First-principles data

When I₂Nb₄₀Rb₂Sb₁₁Te₄ (Imm2) is calculated with PBEsol, for its lowest face, the specific surface energy is 0.03 J/m^2 and the work function is 4.56 eV.
When Sc5Ru (C2/m) is calculated with r2SCAN, for its lowest face, the specific surface energy is 1.09 J/m^2 and the work function is 3.09 eV.